Simulation summary

r2SCAN+rVV10 gives Pu2NBr3 (C2/m) an energy above hull of 0.0 meV/atom, a cohesive energy of 4.65 eV/atom, a density of 7.88 g/cm³ and a formation energy with spin-orbit coupling of -1.851 eV/atom.
SevenNet-l3i5 (machine-learned potential) predicts that TiAgCu (I4mm, #107) has a lowest optical phonon at the zone centre (negative if imaginary) of 154.1 cm⁻¹.
DFT-r2SCAN predicts that Al₂CS (P-4m2, #115) has an electron density of states mass of 0.28 m_e, an effective density of conduction states at 300 K of 3.7e+18 per cm³, a distance to the next conduction band of 2.36 eV, a hole mass of 0.71 m_e, a hole density of states mass of 0.72 m_e and an effective density of valence states at 300 K of 1.5e+19 per cm³.
DFT-r2SCAN predicts that LiTl₃Mo₂O₈ (P6₃mc, #186) has a nearest neighbours (Mo–O) of 1.74 Å, a nearest neighbours (Li–O) of 1.86 Å and a nearest neighbours (Tl–O) of 2.61 Å.
r2SCAN+rVV10 gives RbCdBrCl₂ (P4/mmm, #123) a hole mass (in the ab plane) of 1.4 m_e and a hole mass (along c) of 0.38 m_e.
DFT-HSE06 gives KCdP (P63/mmc) a lowest optical phonon at the zone centre (negative if imaginary) of 47.16 cm⁻¹.
DFT-HSE06 predicts that ZnIn₂SnO₆ (Ibca, #73) (temperature: 300) has a lattice thermal conductivity in its best direction at 300 K by the Boltzmann equation in HSE06 of 5.35 W/(m K), a mean lattice thermal conductivity with one isotope of each element at 300 K by the Boltzmann equation in HSE06 of 5.24 W/(m K), a share of the heat-carrying phonons' scattering that is by four-phonon collisions at 300 K by the Boltzmann equation in HSE06 of 6.9 %, a free path beyond which half of the heat is carried at 300 K by the Boltzmann equation in HSE06 of 60.2 nm, a lattice thermal conductivity along a at 300 K by the Boltzmann equation in HSE06 of 5.11 W/(m K) and a lattice thermal conductivity along b at 300 K by the Boltzmann equation in HSE06 of 5.21 W/(m K).
MACE-MPA-0 (machine-learned potential) predicts that Nb2P3 (P-6m2) (remark: without LO-TO splitting) has a highest zone-center phonon frequency of 478 cm-1.
optPBE-vdW gives CsRbH₄As₂ (Pm, #6) a mean electron effective mass of 0.33 m_e.
r2SCAN+rVV10 predicts that FrRaBi (Pnma, #62) has a field gradient Vzz (Fr) of 8.77 ×10²¹ V/m², a field gradient's asymmetry (Fr) of 0.61, a field gradient Vzz (Ra) of 10.2 ×10²¹ V/m², a field gradient's asymmetry (Ra) of 0.37, a field gradient Vzz (Bi) of 5.76 ×10²¹ V/m² and a field gradient's asymmetry (Bi) of 0.11.
DFT-r2SCAN predicts that ThSn₂O₆ (C2/m, #12) has a nearest neighbours (Sn–O) of 2.01 Å and a nearest neighbours (Th–O) of 2.35 Å.
DFT-r2SCAN gives Na₅Tm₄Si₄O₁₆F (I-4, #82) a formation energy of -3.23 eV/atom.
DFT-r2SCAN predicts that Ba₂WO₅ (Pnma, #62) has a lattice thermal conductivity along a at 300 K by the Boltzmann equation in r2SCAN of 1.16 W/(m K), a lattice thermal conductivity along b at 300 K by the Boltzmann equation in r2SCAN of 2.27 W/(m K), a lattice thermal conductivity along c at 300 K by the Boltzmann equation in r2SCAN of 1.05 W/(m K), a free path beyond which half of the heat is carried at 300 K by the Boltzmann equation in r2SCAN of 4.9 nm, a mean lattice thermal conductivity with one isotope of each element at 300 K by the Boltzmann equation in r2SCAN of 1.50 W/(m K) and a share of the heat-carrying phonons' scattering that is by four-phonon collisions at 300 K by the Boltzmann equation in r2SCAN of 10.0 %.
r2SCAN+D3(BJ) gives C₅FeO₅ (C2/c, #15) (remark: doubtful) a hole mass (harmonic mean over directions) of 6.350 m_e.
r2SCAN+rVV10 gives TlPrTe₂ (R-3m, #166) a volume of 36.4 Å³/atom.
DFT-r2SCAN predicts that V₆Ga₅ (P6₃/mmc, #194) has a net magnetic moment of 0.04 μB/atom.
DFT-r2SCAN predicts that Sc₃Ge (P4₂/n, #86) has a formation energy of -0.57 eV/atom.
DFT-r2SCAN gives Y6Au2Zn (Immm) a colour CIELAB (L*) of 79, a colour CIELAB (a*) of 2, a colour CIELAB (b*) of 4 and a colour CIELAB (C*) of 5.
DFT-r2SCAN predicts that YAu₂Al (P6₃/mmc, #194) has a reflectance (450 nm) of 44 %, a reflectance (550 nm) of 45 %, a reflectance (633 nm) of 46 % and a reflectance (650 nm) of 46 %.
DFT-HSE06 gives W₂Co₂NiRh (C2, #5) ((001) biaxial strain, ε = -1.6%) a calculated band gap of 0.00 eV.
r2SCAN+D3(BJ)-ATM gives Ca2Sc3Se6 (C2/m) a volume of 24.0 Å³/atom.
DFT-HSE06 gives UHf₂S₆ (C2/m, #12) a calculated least direct gap of 1.77 eV.
DFT-r2SCAN gives InO (I4/mmm) a density of 5.97 g/cm³, an energy above competing phases of -5 meV/atom and a cohesive energy of 4.17 eV/atom.
r2SCAN+rVV10 gives Sn₂Ge₄Te₇ (R-3m, #166) a plasma frequency of 2.30 eV, a rms Fermi velocity of 3.78 ×10⁵ m/s, a resistivity times mean free path of 37.7 ×10⁻¹⁶ Ω m², a lowest plasma frequency of 1.54 eV, a highest plasma frequency of 2.60 eV and a resistivity times mean free path along best axis of 29.8 ×10⁻¹⁶ Ω m².
r2SCAN+U predicts that MnVO(PO4) (P-1) (at 300 K) has a lattice thermal conductivity within one 100 nm grain (a) of 5.3 W/(m K), a lattice thermal conductivity within one 100 nm grain (b) of 4.6 W/(m K) and a lattice thermal conductivity within one 100 nm grain (c) of 4.0 W/(m K).
DFT-r2SCAN predicts that EuLuSi₄N₇ (P6₃mc, #186) has an effective density of valence states at 300 K of 8.9e+20 per cm³, a distance to the next valence band of its spin of 0.00 eV and a distance to the valence top of the other spin of 2.50 eV.
DFT (LDA) gives SrRh6As4 (P-6m2) a formation energy of -0.67 eV/atom.
r2SCAN+U gives SrCuCoF₆ (C2, #5) a net magnetic moment of 0.00 μB/atom.
DFT-PBEsol predicts that Ho₄Sb₃(112) surface (I4/mmm, #139) has a surface energy of 0.80 J/m2.
DFT-PBEsol gives CsRbMgCdSb₂ (Pmm2, #25) (SL with (m, n) = (1, 1)) a bulk modulus of 20 GPa.
r2SCAN+U gives Mn(CO₃)₂ (P2₁/c, #14) a shear modulus of 41.1 GPa, a Young's modulus of 98.2 GPa, a Poisson ratio of 0.20, a density of 3.21 g/cm³, a hydrostatic bulk modulus of 39.9 GPa and a universal anisotropy index of 5.0.
DFT-r2SCAN predicts that SrCaOTe (P6₃mc, #186) has a lowest optical phonon at the zone centre (negative if imaginary) of 47.36 cm⁻¹, a mean electronic relative permittivity of 4.314 and a long-wavelength refractive index (mean over directions) of 2.077.